First-principles data

With PBEsol, we obtain for CrF6Pb (R-3, #148) (remark: another spin order may be lower) a total magnetic moment per formula unit of 2.0 μB.
With r²SCAN, we obtain for Al4AsP3 (Pmn2_1, #31) a total magnetic moment per formula unit of 0.00 μB.
Calculations on Ge3Nb2Re3V (Ima2, #46) with PBE yield a total magnetic moment per formula unit of 0.00 μB.
Calculations on B2 YRh (Pm-3m) with r²SCAN yield a total magnetic moment per formula unit of 0.00 μB.
Calculations on C14 ScMn2 (P63/mmc) with LAK (remark: in its own antiferromagnetic order) yield a total magnetic moment per formula unit of 0.00 μB.
Calculations on Fe4GeMn (Cmmm, #65) with r²SCAN (remark: the magnetic order is undecided) yield a total magnetic moment per formula unit of 0.00 μB.
With r²SCAN, we obtain for Ba4CaZr5O15 (P4/mmm) a total magnetic moment per formula unit of 0.00 μB.
With HSE06, we obtain for AlHoO3 (Pnma, #62) (remark: 4f moments left out) a total magnetic moment per formula unit of 0.00 μB.
Calculations on La2Rb3Te6U (C2/m, #12) with r²SCAN+rVV10 yield a total magnetic moment per formula unit of 3.0 μB.
Calculations on Al2O3 (Pnma, #62) with HSE06 yield a total magnetic moment per formula unit of 0.00 μB.
With PBE, we obtain for ZnCr2Se4 (Fd-3m) a total magnetic moment per formula unit of 5.99 μB.
Calculations on In2S2Se (I4_1md, #109) with HSEsol yield a total magnetic moment per formula unit of 0.00 μB.
With r²SCAN, we obtain for CuGeSiAsTe (P21/c) a total magnetic moment per formula unit of 0.00 μB.
With r²SCAN+rVV10, we obtain for AgCl6Rb2Sb (R-3, #148) a total magnetic moment per formula unit of 0.00 μB.
With r²SCAN, we obtain for CHfZr (C2/m, #12) a total magnetic moment per formula unit of 0.00 μB.
Calculations on Ca2Ge (P-62m) with r²SCAN yield a total magnetic moment per formula unit of 0.00 μB.